Calculated properties

| formula | symmetry | functional | result |
|---|---|---|---|
| LiVSeS | P-3m1 | DFT-r2SCAN | minimum V–S interatomic distance 2.43 Å; minimum V–Se interatomic distance 2.54 Å; minimum Li–S interatomic distance 2.58 Å; minimum Li–Se interatomic distance 2.67 Å |
| Zr3Ni4As4 | Pm | DFT-r2SCAN | minimum Ni–As interatomic distance 2.36 Å; minimum Zr–As interatomic distance 2.61 Å |